Mn3 Se2 Te4 Zn3 (P3m1) by SevenNet-0 (machine-learned potential) => cell volume V (12 atoms) 347.2 Å³
MnCo7 (P4/mmm) by MEAM (force field) => cell volume V 88.92 Å³, number of atoms in the cell 8
chalcopyrite CuAlS$_2$ (I$\bar{4}$2d) by r2SCANh => cell volume V (Z = 4) 294.4 Å³
Cs2 Cu1 Sb1 (Cmcm) by HSEsol => cell volume V (16 atoms) 683.8 Å³
Mg5 Mn1 S6 (C2/m) by PET-OMat-S (machine-learned potential) => cell volume V 426.9 Å³, number of atoms in the cell 24, volume per atom 17.79 Å³
MnGa (I-4m2) by SevenNet-0 (machine-learned potential) (remark: not the ground state) => cell volume V (16 atoms) 234.2 Å³
Ga4N3P (P-43m) by PBEsol => cell volume V 106.7 Å³, number of formula units Z 1, volume per atom 13.34 Å³
Al1 Mg1 Sr2 (P4mm) by HSE06 => cell volume V 139.7 Å³, number of formula units Z 1
F2 Ti1 (Fm$\bar{3}$m) by PBE => cell volume V (12 atoms) 139.7 Å³, volume per atom 11.64 Å³
C (R$\bar{3}$m) by LDA => cell volume V (hexagonal axes) 106.4 Å³, number of atoms in the cell 12, volume per atom 8.863 Å³
F1 P1 Sr1 Zn1 (P4/nmm) by PBE+D4 => cell volume V 145.3 Å³, number of formula units Z 2
HfTa2Nb2N5 (I4mm) by PBE => cell volume V 220.8 Å³, number of formula units Z 2, volume per atom 11.04 Å³
hexagonal-diamond Ge (P63/mmc) by GFN1-xTB (tight binding) => cell volume V (4 atoms) 97.39 Å³
BaCuZn2 (R-3m) by r²SCAN => cell volume V (hexagonal axes, Z = 3) 281.2 Å³, volume per atom 23.43 Å³
H2 O1 Rb2 (Cm) by r2SCAN+rVV10 => cell volume V 189.8 Å³, number of atoms in the cell 10
As4 Ga1 In4 P1 (Imm2) by PBEsol => cell volume V 529.0 Å³, number of formula units Z 2, volume per atom 26.45 Å³
La2 N1 Ni2 O3 (Fmmm) by r2SCAN+rVV10 => cell volume V 415.2 Å³, number of formula units Z 4
MgMn4O8 (P-1) by r2SCAN+U => cell volume V (13 atoms) 144.2 Å³
LiY(BH4)4 (P-42m) by r2SCAN+rVV10 => cell volume V (22 atoms) 207.9 Å³
F8 O1 Sb2 (P2/c) by r2SCAN+rVV10 => cell volume V (Z = 4) 601.5 Å³
Ba1 Cl4 F2 Si1 (I4/mmm) by MS-PBEl => cell volume V 489.5 Å³, number of atoms in the cell 16
Hg4 Mg1 O5 (P3m1) by r2SCAN+rVV10 => cell volume V (20 atoms) 316.4 Å³, volume per atom 15.82 Å³
C1 Ge2 Si2 Sn1 (Cm) by PET-OMAD-S (machine-learned potential) => cell volume V 225.7 Å³, number of formula units Z 2, volume per atom 18.81 Å³
C3 In3 Mo4 Sc2 (C2/c) by r²SCAN => cell volume V (Z = 4) 744.5 Å³
Ge1 Mg1 O6 Sc2 (R3) by PBEsol => cell volume V (hexagonal axes, 30 atoms) 317.2 Å³
Au1 Bi2 Na2 (C2/m) by HSEsol => cell volume V (Z = 4) 553.6 Å³
Co1 Pd1 (R$\bar{3}$m) by vdW-DF-cx (remark: not the ground state) => cell volume V (hexagonal axes, Z = 3) 77.33 Å³, volume per atom 12.89 Å³
Ir7 Mn2 (P$\bar{3}$1m) by HSE06 (remark: not the ground state; doubtful) => cell volume V 127.1 Å³, number of atoms in the cell 9
Nb3Ta2Mo2 (R-3m) by SG4 => cell volume V (hexagonal axes) 353.6 Å³, number of atoms in the cell 21, volume per atom 16.84 Å³
As1 Pd4 Sn1 (P2$_1$/m) by r²SCAN => cell volume V 199.0 Å³, number of formula units Z 2
C$_{30}$H$_{36}$Br$_2$N$_2$O$_4$ (P$\bar{1}$) by rVV10 => cell volume V 677.6 Å³, number of atoms in the cell 74
Ge2 Ir2 Li1 (I4/mmm) by r²SCAN => cell volume V 170.4 Å³, number of atoms in the cell 10